First-principles data

Ag2Mn3S6 (space group C2/m)
functional: DFT (r2SCAN)
Ag 4d projected DOS at the Fermi level (states/eV per Ag atom): 0.039
Mn 3d projected DOS at the Fermi level (states/eV per Mn atom): 0.17
S 3p projected DOS at the Fermi level (states/eV per S atom): 0.16

V₃Tc₃MnRu (space group R3̄m, #166), (415̄0) face
functional: DFT (r2SCAN)
surface energy: 3.15 J m⁻²

ordered WS₁.₄Se₀.₆, 2D sheet
functional: HISS
remark: doubtful
E_vac − E_CBM: 3.50 eV

AlV₂B₂O₈ (space group P2₁/c, #14)
functional: hybrid DFT (HSE06)
remark: the magnetic order is undecided
magnetic moment: 0.23 μB/atom

Rb₂LiAlH₆ (space group Fm3̄m, #225), (110) face, 5.6 Å thick
functional: HISS
theoretical bandgap: 3.53 eV

Co₆LiZnGa₄ (space group I4/mmm, #139)
functional: hybrid DFT (HSE06)
DOS within ~0.4 eV of EF: 0.284 states/eV per atom
mixing energy relative to Co₃ZnGa₂ and Co₃LiGa₂ in the P4/mmm structure: 93.62 meV/atom

KLaTe2 (space group R-3m)
functional: r2SCAN+rVV10
max. phonon frequency: 165 1/cm
highest zone-centre LO frequency: 165 1/cm
centroid of the phonon DOS: 97 1/cm
TD derived from the average phonon frequency: 185 K
largest phonon DOS gap: 0 1/cm
ZPVE: 18.0 meV/atom

Sr₅SnTe₆ (space group C2/m, #12)
functional: r2SCAN+rVV10
CBM effective mass: 0.38 m_0

SrPd2Sb2 (space group P21/m)
functional: DFT (r2SCAN)
ΔHf: -0.83 eV/atom

NaMgInBr₆ (space group P3̄1c, #163)
functional: r2SCAN+SOC
SOC-induced valence-band spin splitting: 0.00 meV
spin-splitting parameter α of the valence band: 0.00 eV Å
conduction band spin-splitting energy: 0.00 meV
conduction band spin splitting parameter αc: 0.00 eV Å

C₂₄H₈ (space group Cmc2₁, #36)
functional: r2SCAN+rVV10
energy separation ΔE to the next valence band: 0.00 eV

Y₅AsSe₄ (space group Immm, #71)
functional: DFT (r2SCAN)
wavelength of the dip in R(λ): 510 nm
reflectivity at the dip: 9 %

MgSc3O (space group Pmmm)
functional: hybrid DFT (HSE06)
bulk modulus K: 78 GPa

diantimony trisulfide (Sb₂S₃), 2D sheet, ε = +1.6% along the shortest lattice translation, zero transverse strain
functional: DFT (r2SCAN)
theoretical bandgap: 1.50 eV

Cmce LaOS(201) on Fm-3m CaF2(110)
functional: r2SCAN+rVV10
W_sep: 0.79 J m⁻²
shortest interatomic distance across the interface: 2.19 Å
interfacial dipole: 0.88 eV

Sr2Ge3O8 (space group C2/m), interstitial Ge
functional: hybrid DFT (HSE06)
E(0/+1) - E_VBM: 3.54 eV
E_CBM - E(0/+1): 1.12 eV
E(-2/0) - E_VBM: 3.96 eV
E_CBM - E(-2/0): 0.71 eV

HfSn₃S₆Se₂ (space group P3m1, #156), (101̄0) biaxial strain, ε = -3%
functional: HSE03
theoretical minimum direct energy gap: 1.271 eV

LaCo₆Ge₆ (space group P6/mmm, #191)
functional: DFT (r2SCAN)
La 5d projected DOS at the Fermi level (states/eV per La atom): 0.12
La 4f projected DOS at the Fermi level (states/eV per La atom): 0.020
Co 3d projected DOS at the Fermi level (states/eV per Co atom): 0.35
Ge 4s projected DOS at the Fermi level (states/eV per Ge atom): 0.006
Ge 4p projected DOS at the Fermi level (states/eV per Ge atom): 0.098

LaRhPt (space group Imma, #74)
functional: DFT (r2SCAN)
interband imaginary permittivity ε″ at 0.5 eV: 36
interband imaginary permittivity ε″ at 0.75 eV: 31
interband imaginary permittivity ε″ at 1 eV: 33
interband imaginary permittivity ε″ at 1.25 eV: 38
interband imaginary permittivity ε″ at 1.5 eV: 46
interband imaginary permittivity ε″ at 2 eV: 23

Na₂NpHfN₄ (space group P2/m, #10)
functional: r2SCAN shifted to the HSE06 gap
theoretical E_onset − Eg: 0.56 eV
photon energy hν at the 10 per micron onset of direct absorption: 2.88 eV
absorption coefficient at 589 nm from direct transitions: 0.00 per μm
ideal solar cell efficiency for a 0.5 μm thick absorber with direct absorption only: 10.2 %

ZrAgZnIn (space group P4mm)
functional: hybrid DFT (HSE06)
Debye temperature ΘD from the average sound velocity: 279.9 K

F-43m AlAs(110) on F-43m BeTe(110)
functional: r2SCAN+rVV10
W_sep: 1.52 J m⁻²
shortest interatomic distance across the interface: 2.22 Å
interfacial dipole: 0.0473 eV

PbCeN (space group P4/nmm, #129), (102) face
functional: DFT (r2SCAN)
surface energy: 0.72 J m⁻²

MgBr₂·2H₂O (space group C2/m, #12)
functional: hybrid DFT (HSE06)
theoretical Eg (direct): 5.81 eV
theoretical SOC-corrected band gap: 5.73 eV